Simulation summary

crystal, space group, case, method, remark, result
Ni3RhW, "P21/m, No. 11", -, r²SCAN, -, G 88.4 GPa; Young's modulus 239 GPa; Poisson ratio 0.35; calculated density 12.7 g/cm3; K 268 GPa; universal anisotropy factor AU 0.47
normal spinel magnesium orthotitanate, -, "antisite titanium on the magnesium sublattice, in the growth that favours it most", r2SCAN with HSE06 band edges, further charges may be stable, "E_f(q = +2, EF = E_VBM) -7.45 eV; E_f(q = +1, EF = E_VBM) -3.88 eV"
amorphous Ge34Te57S9, -, -, r2SCAN with HSE06's shift, "a learned potential made the glass; this method failed a lab check: Tauc gap, between like materials", calculated Tauc gap 0.565 eV
Sc2Cu2Zn, P4/mbm, -, r²SCAN, -, atomic volume 16.8 Å^3/atom